Simulation summary

Task: estimate the SOGGA result for MnCoGe [P6$_{3}$/mmc, No. 194] (uniaxial strain ε = -0.75% along [11$\bar{2}$0]).
Answer: net magnetic moment 0.95 μB/atom
Experiment gives unstrained MnCoGe (Ni2In type, P63/mmc) a saturation moment per atom of 0.9 μB.

Q: What does r²SCAN with HSE06 band edges give for a carbon-on-nitrogen substitution ($\mathrm{C_{N}}$) in MgAl$_{2}$SiN$_{4}$ [I$\bar{4}$2m, No. 121] (Δμ at the growth limit of lowest defect ΔH$_{f}$)?
A: The formation energy with Fermi level in mid gap is 1.94 eV.

Task: estimate the r2SCAN result for Na$_{2}$MgPaS$_{4}$ [P2/m, No. 10].
Answer: calculated least direct gap 0.05 eV and calculated band gap with spin-orbit coupling 0.00 eV

Task: estimate the r2SCAN result for ErHg2 [P6/mmm].
Answer: interband ε2 (0.5 eV) 18, interband ε2 (0.75 eV) 17, interband ε2 (1 eV) 18, interband ε2 (1.25 eV) 24, interband ε2 (1.5 eV) 23 and interband ε2 (2 eV) 17

Task: estimate the HSE06 result for Cr2SeS3 [P3m1].
Answer: calculated band gap 0.63 eV

Q: What does r2SCAN give for Hf2ZrBi [P4/mmm]?
A: The permittivity at 633 nm (ε1) is 10 and the permittivity at 633 nm (ε2) is 19.

Task: estimate the r2SCAN result for Mg$_{4}$Cd$_{4}$S$_{7}$Se [P3m1, No. 156].
Answer: volume 24.5 Å³/atom

Task: estimate the r²SCAN+rVV10 result for C$_{12}$H$_{21}$NO$_{2}$ [P$\bar{1}$, No. 2].
Answer: mean electron effective mass 5.20 m_e

Q: What does r²SCAN+U give for La$_{4}$CuZnRh$_{2}$O$_{12}$ [P$\bar{1}$, No. 2]?
A: The net magnetic moment is 0.15 μB/atom.

Task: estimate the HSE06 result for ScTiIrGa [P4mm, No. 99].
Answer: calculated band gap 0.00 eV

Task: estimate the PBEsol + spin-orbit coupling result for MgPt5As [P4/mmm].
Answer: plasma energy (a) 3.8 eV and plasma energy (c) 3.6 eV

Task: estimate the r2SCAN result for BiCuS [P1].
Answer: formation energy -0.17 eV/atom

Q: What does r²SCAN+rVV10 give for C$_{16}$H$_{12}$CoN$_{6}$S$_{2}$ [C2/c, No. 15]?
A: The mean Bader charge (Co) is 1.42 e, the mean Bader charge (C) is 0.24 e, the mean Bader charge (N) is -1.33 e, the mean Bader charge (H) is 0.20 e and the mean Bader charge (S) is 0.15 e.

Q: What does r2SCAN give for BaAu$_{2}$GaGe [P4/nmm, No. 129]?
A: The quadrupole coupling size (Ga) is 7.47 MHz, the highest NQR line (Ga) is 3.74 MHz, the field gradient Vzz (Ge) is 3.31 ×10²¹ V/m², the field gradient's asymmetry (Ge) is 0.00, the quadrupole coupling size (Ge) is 15.7 MHz and the highest NQR line (Ge) is 2.62 MHz.

Task: estimate the r²SCAN shifted to the HSE06 gap + spin-orbit coupling result for Cs$_{2}$CaI$_{3}$Br [Immm, No. 71].
Answer: refractive index at 589 nm (along a) 1.79, refractive index at 589 nm (along b) 1.81 and refractive index at 589 nm (along c) 1.82

Q: What does r2SCAN give for Ni$_{5}$Al$_{6}$ [Immm, No. 71]?
A: The colour CIELAB (L*) is 70, the colour CIELAB (a*) is 0.00, the colour CIELAB (b*) is -1 and the colour CIELAB (C*) is 1.

Task: estimate the r²SCAN+rVV10 result for K3La4InSe8 [R-3m].
Answer: density 4.65 g/cm³, energy above competing phases 29 meV/atom and cohesive energy 4.70 eV/atom

Q: What does r²SCAN+rVV10 give for Ba$_{5}$Ti$_{3}$O$_{10}$(O$_{2}$) [Cm, No. 8]?
A: The formation energy is -3.22 eV/atom.

Task: estimate the r²SCAN+rVV10 with HSE06 band edges result for an antimony-on-tin substitution ($\mathrm{Sb_{Sn}}$) in Mg$_{2}$SnSiAs$_{4}$ [I$\bar{4}$, No. 82].
Answer: transition level above valence band (+1/0) 1.30 eV, transition level below conduction band (+1/0) 0.59 eV, transition level above valence band (0/-1) 1.69 eV and transition level below conduction band (0/-1) 0.21 eV

Task: estimate the r2SCAN result for Y$_{2}$RhAu [Amm2, No. 38] (remark: metallic, and in good metals electrons carry most of the heat).
Answer: bulk over shear modulus 3.14, longitudinal sound speed 3.93 km/s, transverse sound speed 1.86 km/s, mean sound speed 2.09 km/s, Debye temperature 221 K and minimum lattice thermal conductivity 0.54 W/(m K)

Q: What does PBEsol give for HfTiSi$_{2}$S$_{8}$ [I$\bar{4}$m2, No. 119] (-2.25% [100] uniaxial strain, lateral dimensions fixed) (remark: doubtful)?
A: The static dielectric constant is 18.4.

Task: estimate the r2SCAN result for CuAlSi$_{2}$TeS$_{5}$ [P2, No. 3].
Answer: density 3.37 g/cm³, energy above competing phases 75 meV/atom and cohesive energy 4.05 eV/atom

Q: What does r²SCAN+rVV10 give for AgMgInSe3 [Cm]?
A: The bulk over shear modulus is 3.89, the longitudinal sound speed is 3.76 km/s, the transverse sound speed is 1.64 km/s, the mean sound speed is 1.85 km/s, the Debye temperature is 184 K and the minimum lattice thermal conductivity is 0.43 W/(m K).

Task: estimate the r²SCAN+rVV10 result for the β-silicon nitride-structured Si$_{3}$N$_{4}$ (0001)/Sn (100) interface (remark: this method failed its lab check).
Answer: work of separation 0.82 J/m², work of adhesion (at most twice the metal's surface energy) 0.82 J/m² and contact angle 68 degrees

Q: What does r2SCAN give for Mn5Co3 [Cmmm]?
A: The largest atomic moment is 3.42 μB, the magnetisation is 1.66 T and the size of the spin polarisation at Fermi level is 88 %.

Task: estimate the r²SCAN+rVV10 result for SrAu$_{3}$Sb [Cmcm, No. 63].
Answer: volume 23.9 Å³/atom

Q: What does r2SCAN give for Hg$_{6}$S$_{4}$SeTe [P3m1, No. 156] (uniaxial strain ε = -2% along [11$\bar{2}$0])?
A: The volume is 28.1 Å³/atom.

Q: What does HSE06 give for Al$_{3}$W$_{3}$Mo$_{2}$ [Cmm2, No. 35]?
A: The calculated band gap is 0.00 eV.

Task: estimate the HSE06 result for Zr in place of Co at the interface of CoSi2(001) on Si(001), sevenfold (1.69×10¹⁴ per cm²) (remark: another sort of site lies lower; a lone dopant may differ; an idealized interface; the same calculation in r2SCAN failed its lab check).
Answer: shift of the electron barrier (doped less clean) -0.33 eV

Task: estimate the r²SCAN+rVV10 result for amorphous 76.5SiO$_{2}$-23.5La$_{2}$O$_{3}$ (mol%) (remark: a learned potential made the glass).
Answer: electronic dielectric constant 3.04 and static dielectric constant 11.3

Q: What does LDA give for Ni$_{3}$O$_{8}$ [R$\bar{3}$, No. 148] (remark: not the ground state)?
A: The density of states within about 0.4 eV of the Fermi level is 0.526 states/eV per atom, the spin polarisation near the Fermi level is 9.04 % and the largest spin moment on one atom is 0.822 μB.

Task: estimate the r²SCAN+rVV10 with HSE06 band edges result for Pnma MgB$_{4}$ (001)/P6$_{3}$/mmc WSe$_{2}$ (0001), lattice match 2.
Answer: valence offset (film less substrate) 0.902 eV and conduction offset (film less substrate) 0.160 eV